At the DFT-PBEsol level, orthorhombic VGaLiS4 [Imma, No. 74] shows a unit cell volume (28 atoms) of 503.2 Å³.
At the rev-vdW-DF2 level, tetragonal Au4HfY [P4/mmm, No. 123] shows a volume of the unit cell (6 atoms) of 116.3 Å³.
According to DFT-r2SCAN, hexagonal AlFe3Lu2 [P63/mmc, No. 194] has a cell volume V (12 atoms) of 196.8 Å³.
According to r2SCAN+rVV10, hexagonal Ir3Hf5B [P63/mcm, No. 193] has a conventional cell volume (18 atoms) of 307.4 Å³.
According to PET-MAD-S 1.6 (machine-learned potential), orthorhombic WZrNb [Imma, No. 74] has a cell volume V (Z = 4) of 232.3 Å³.
At the DFT-r2SCAN level, Pb7Th3Si6O25 [P1] shows a unit-cell volume of 607.6 Å³ and a number of atoms in the cell of 41.
According to DFT-PBEsol, rock-salt SnTe [Fm-3m, No. 225] has a volume of the conventional unit cell (Z = 4) of 248.9 Å³ and a volume per atom of 31.11 Å³.
At the DFT-r2SCAN level, monoclinic RuMnP [P21/c, No. 14] shows a volume of the unit cell (12 atoms) of 151.0 Å³.
According to r2SCAN+rVV10, Cs10AlO5 [Pnnm] has a volume of the unit cell of 3187 Å³ and a number of formula units Z of 4.
At the DFT (LDA) level, tetragonal MgNaSb [P4/nmm, No. 129] shows a volume of the conventional unit cell of 155.0 Å³, a number of atoms in the cell of 6 and a volume per atom of 25.83 Å³.
According to DFT-PBE, orthorhombic CuAgO4 [Amm2, No. 38] has a unit-cell volume of 131.1 Å³ and a number of atoms in the cell of 12.
According to EAM (force field), tetragonal Cu8Ti [I4/mmm, No. 139] has a cell volume (18 atoms) of 223.9 Å³.
According to DFT-PBE, orthorhombic MoNbS4 [Pmn21, No. 31] has a cell volume (Z = 2) of 224.9 Å³.
At the DFT-HSE06 level, Ba2CoO3 [Immm] (remark: doubtful) shows a cell volume V of 200.1 Å³, a number of formula units Z of 2 and a volume per atom of 16.67 Å³.
According to DFT-r2SCAN, perovskite SnBaO3 has a cell volume (5 atoms) of 70.72 Å³.
According to DFT-HSE06, rhombohedral Sn6AuCu [R-3, No. 148] has a volume of the unit cell (hexagonal axes) of 586.1 Å³ and a number of atoms in the cell of 24.
According to DFT-r2SCAN, Li2Si2O5 [Ccc2] has a unit-cell volume (Z = 4) of 406.1 Å³ and a volume per atom of 11.28 Å³.
At the DFT-r2SCAN level, Sr2Sc2O5 [Pnma] shows a cell volume V (Z = 4) of 482.0 Å³ and a volume per atom of 13.39 Å³.
At the DFT (LDA) level, hexagonal Al5CuNi4 [P-6m2, No. 187] shows a unit cell volume (Z = 1) of 119.8 Å³.
According to SevenNet-l3i5 (machine-learned potential), cubic GeTiO3 [Pm-3m, No. 221] has a cell volume V (Z = 1) of 58.44 Å³.
According to DFT (LDA), orthorhombic LuTe3 [Cmcm, No. 63] has a unit-cell volume of 441.1 Å³ and a number of formula units Z of 4.
According to DFT-r2SCAN, monoclinic Er2Te4O11 [C2/c, No. 15] has a unit cell volume of 969.7 Å³, a number of atoms in the cell of 68 and a volume per atom of 14.26 Å³.
According to DFT-PBEsol, monoclinic ZnCd3Te2Se2 [Pm, No. 6] has a unit cell volume of 234.7 Å³ and a number of formula units Z of 1.
According to DFT-PBEsol, orthorhombic VThB4 [Cmmm, No. 65] has a unit cell volume (24 atoms) of 256.8 Å³.